Simulation summary

* MgHf2Pd2 (P4/mbm): r²SCAN energy above hull 36 meV/atom, cohesive energy 5.09 eV/atom, states at Fermi level 0.60 per eV per atom, unenhanced Sommerfeld coefficient 7.05 mJ/(mol K²), density 10.42 g/cm³, formation energy with spin-orbit coupling -0.565 eV/atom
* Zr3C (No. 71): r²SCAN energy above hull 95 meV/atom, cohesive energy 6.63 eV/atom, states at Fermi level 0.79 per eV per atom, unenhanced Sommerfeld coefficient 7.48 mJ/(mol K²), density 6.14 g/cm³
* PrV2Al20 (No. 227): r²SCAN energy above hull 0.0 meV/atom, states at Fermi level 0.36 per eV per atom, unenhanced Sommerfeld coefficient 19.3 mJ/(mol K²), density 3.43 g/cm³; vs experiment: Sommerfeld coefficient 897 mJ/(mol K²) (single crystal, approximate, heavy-fermion state just above Tc)
* Cu3SnO4 (No. 8): r²SCAN energy above hull 270 meV/atom, cohesive energy 4.10 eV/atom, states at Fermi level 0.24 per eV per atom, unenhanced Sommerfeld coefficient 4.56 mJ/(mol K²), density 6.13 g/cm³, formation energy with spin-orbit coupling -0.814 eV/atom
* AlZr3N2 (No. 194): r²SCAN energy above hull 46 meV/atom, cohesive energy 6.48 eV/atom, states at Fermi level 0.39 per eV per atom, unenhanced Sommerfeld coefficient 5.46 mJ/(mol K²), density 6.11 g/cm³
* Ni2Ru2Rh7 (No. 2): r²SCAN energy above hull 49 meV/atom, cohesive energy 5.41 eV/atom, states at Fermi level 1.15 per eV per atom, unenhanced Sommerfeld coefficient 29.7 mJ/(mol K²), density 11.9 g/cm³
* CaPdBi3 (No. 38): r2SCAN+rVV10 energy above hull 84 meV/atom, cohesive energy 3.29 eV/atom, states at Fermi level 0.41 per eV per atom, unenhanced Sommerfeld coefficient 4.85 mJ/(mol K²), density 9.12 g/cm³, formation energy with spin-orbit coupling -0.425 eV/atom
* Cs2AgPdF6 (No. 225): r²SCAN energy above hull 0.0 meV/atom, cohesive energy 3.50 eV/atom, states at Fermi level 0.15 per eV per atom, unenhanced Sommerfeld coefficient 3.6 mJ/(mol K²), density 5.73 g/cm³
* YFe3Ga2 (No. 191): r²SCAN energy above hull 136 meV/atom, cohesive energy 4.22 eV/atom, states at Fermi level 0.53 per eV per atom, unenhanced Sommerfeld coefficient 7.50 mJ/(mol K²), density 7.07 g/cm³
* Y2WCoSi2C (No. 8): r²SCAN energy above hull 75 meV/atom, cohesive energy 6.00 eV/atom, states at Fermi level 0.59 per eV per atom, unenhanced Sommerfeld coefficient 9.73 mJ/(mol K²), density 7.02 g/cm³, formation energy with spin-orbit coupling -0.578 eV/atom
* La2AgGa (No. 123): r²SCAN energy above hull 24 meV/atom, cohesive energy 3.85 eV/atom, states at Fermi level 0.61 per eV per atom, unenhanced Sommerfeld coefficient 5.80 mJ/(mol K²), density 6.94 g/cm³
* La6PdZn (I4/mmm): r²SCAN energy above hull 42 meV/atom, cohesive energy 3.92 eV/atom, states at Fermi level 0.95 per eV per atom, unenhanced Sommerfeld coefficient 17.84 mJ/(mol K²), density 6.55 g/cm³
* Ti6ZnC (No. 148): r²SCAN energy above hull 100 meV/atom, cohesive energy 4.91 eV/atom, states at Fermi level 0.86 per eV per atom, unenhanced Sommerfeld coefficient 16.24 mJ/(mol K²), density 4.87 g/cm³
* La4PdSe3 (No. 13): r2SCAN+rVV10 energy above hull 45 meV/atom, cohesive energy 5.55 eV/atom, states at Fermi level 0.52 per eV per atom, unenhanced Sommerfeld coefficient 9.84 mJ/(mol K²), density 6.61 g/cm³
* TiZnIn2 (No. 123): r²SCAN energy above hull 51 meV/atom, cohesive energy 2.91 eV/atom, states at Fermi level 0.32 per eV per atom, unenhanced Sommerfeld coefficient 3.04 mJ/(mol K²), density 7.68 g/cm³
* Na3Pa2ZrSe6 (C2/m): r²SCAN energy above hull 52 meV/atom, cohesive energy 4.60 eV/atom, states at Fermi level 0.37 per eV per atom, unenhanced Sommerfeld coefficient 10.6 mJ/(mol K²), density 6.07 g/cm³, formation energy with spin-orbit coupling -1.524 eV/atom
* Zr2PdGe2 (C2/m): r²SCAN energy above hull 59 meV/atom, cohesive energy 5.51 eV/atom, states at Fermi level 0.48 per eV per atom, unenhanced Sommerfeld coefficient 5.70 mJ/(mol K²), density 8.02 g/cm³
* Cu4Zn2Ga3 (C2/m): r²SCAN energy above hull 120 meV/atom, cohesive energy 3.01 eV/atom, states at Fermi level 0.27 per eV per atom, unenhanced Sommerfeld coefficient 5.67 mJ/(mol K²), density 7.68 g/cm³
* Sr2LuReO6 (P-1): r²SCAN energy above hull 6 meV/atom, cohesive energy 6.16 eV/atom, states at Fermi level 0.23 per eV per atom, unenhanced Sommerfeld coefficient 5.5 mJ/(mol K²), density 7.78 g/cm³, formation energy with spin-orbit coupling -2.909 eV/atom
* Y6CN2S2 (No. 12): r²SCAN energy above hull 88 meV/atom, cohesive energy 5.97 eV/atom, states at Fermi level 0.30 per eV per atom, unenhanced Sommerfeld coefficient 7.7 mJ/(mol K²), density 5.05 g/cm³
* Hf4ZrN5 (No. 87): r²SCAN energy above hull 43 meV/atom, cohesive energy 7.40 eV/atom, states at Fermi level 0.30 per eV per atom, unenhanced Sommerfeld coefficient 7.1 mJ/(mol K²), density 12.44 g/cm³, formation energy with spin-orbit coupling -1.890 eV/atom
* MnAu6Sn (No. 12): r²SCAN energy above hull 47 meV/atom, cohesive energy 3.49 eV/atom, states at Fermi level 0.30 per eV per atom, unenhanced Sommerfeld coefficient 5.76 mJ/(mol K²), density 15.66 g/cm³, formation energy with spin-orbit coupling -0.112 eV/atom
* Y2Ti4Co3N3 (No. 15): r²SCAN energy above hull 138 meV/atom, cohesive energy 5.67 eV/atom, states at Fermi level 0.65 per eV per atom, unenhanced Sommerfeld coefficient 18.4 mJ/(mol K²), density 6.14 g/cm³
* Y6Co2Ag (No. 71): r²SCAN energy above hull 23 meV/atom, cohesive energy 4.22 eV/atom, states at Fermi level 1.00 per eV per atom, unenhanced Sommerfeld coefficient 21.15 mJ/(mol K²), density 5.60 g/cm³